* BaCuSi [P213]: r2SCAN distance to the convex hull 21 meV/atom, crystal binding energy relative to isolated atoms 3.89 eV atom⁻¹, Fermi-level density of states 0.45 per eV per atom, bare Sommerfeld coefficient 3.18 mJ/(mol K²), crystal density 5.25 g cm⁻³
* FePd6Sn [P4/mmm]: r2SCAN distance to the convex hull 20 meV/atom, crystal binding energy relative to isolated atoms 4.38 eV atom⁻¹, Fermi-level density of states 0.55 per eV per atom, bare Sommerfeld coefficient 10.48 mJ/(mol K²), crystal density 11.09 g cm⁻³, SOC-corrected formation energy -0.306 eV atom⁻¹
* HgSbAs [R3m]: r2SCAN+rVV10 distance to the convex hull 75 meV/atom, crystal binding energy relative to isolated atoms 2.13 eV atom⁻¹, Fermi-level density of states 0.18 per eV per atom, bare Sommerfeld coefficient 1.26 mJ/(mol K²), crystal density 7.66 g cm⁻³, SOC-corrected formation energy 0.090 eV atom⁻¹
* HfMo7 [Im-3m]: r2SCAN distance to the convex hull 37 meV/atom, crystal binding energy relative to isolated atoms 5.75 eV atom⁻¹, Fermi-level density of states 0.47 per eV per atom, bare Sommerfeld coefficient 8.96 mJ/(mol K²), crystal density 10.95 g cm⁻³, SOC-corrected formation energy -0.029 eV atom⁻¹
* Rb3Ce3YS8 [R-3m]: r2SCAN+rVV10 distance to the convex hull 18 meV/atom, crystal binding energy relative to isolated atoms 5.09 eV atom⁻¹, Fermi-level density of states 0.92 per eV per atom, bare Sommerfeld coefficient 32.5 mJ/(mol K²), crystal density 3.74 g cm⁻³
* ScCrRh4Al2 [P4/mmm]: r2SCAN distance to the convex hull 0.0 meV/atom, crystal binding energy relative to isolated atoms 5.47 eV atom⁻¹, Fermi-level density of states 0.48 per eV per atom, bare Sommerfeld coefficient 9.04 mJ/(mol K²), crystal density 8.25 g cm⁻³
* Ba2NiO4 [I4/mmm]: r2SCAN distance to the convex hull 100 meV/atom, crystal binding energy relative to isolated atoms 4.96 eV atom⁻¹, Fermi-level density of states 0.65 per eV per atom, bare Sommerfeld coefficient 10.71 mJ/(mol K²), crystal density 6.48 g cm⁻³
* La3Zn2Al [P4/mmm]: r2SCAN distance to the convex hull 31 meV/atom, crystal binding energy relative to isolated atoms 3.40 eV atom⁻¹, Fermi-level density of states 0.95 per eV per atom, bare Sommerfeld coefficient 13.38 mJ/(mol K²), crystal density 5.92 g cm⁻³
* SrMgAuSn2 [I-4m2]: r2SCAN distance to the convex hull 48 meV/atom, crystal binding energy relative to isolated atoms 3.25 eV atom⁻¹, Fermi-level density of states 0.22 per eV per atom, bare Sommerfeld coefficient 2.60 mJ/(mol K²), crystal density 6.97 g cm⁻³, SOC-corrected formation energy -0.564 eV atom⁻¹
* MgRhIrIn [F-43m]: r2SCAN distance to the convex hull 21 meV/atom, crystal binding energy relative to isolated atoms 4.64 eV atom⁻¹, Fermi-level density of states 0.29 per eV per atom, bare Sommerfeld coefficient 2.72 mJ/(mol K²), crystal density 11.51 g cm⁻³, SOC-corrected formation energy -0.454 eV atom⁻¹
* Na3N (trisodium nitride) [Pnma]: r2SCAN distance to the convex hull 276 meV/atom, crystal binding energy relative to isolated atoms 1.78 eV atom⁻¹, Fermi-level density of states 0.04 per eV per atom, bare Sommerfeld coefficient 0.32 mJ/(mol K²), crystal density 1.94 g cm⁻³
* hcp scandium (Sc): r2SCAN distance to the convex hull 0.0 meV/atom, crystal binding energy relative to isolated atoms 4.03 eV atom⁻¹, Fermi-level density of states 0.84 per eV per atom, bare Sommerfeld coefficient 1.98 mJ/(mol K²), crystal density 2.99 g cm⁻³; vs measured: cohesive energy 3.9 eV per atom (0 K), Sommerfeld coefficient 10.7 mJ/(mol K²) (low-temperature calorimetry), density 2.99 g/cm³ (α, 293 K)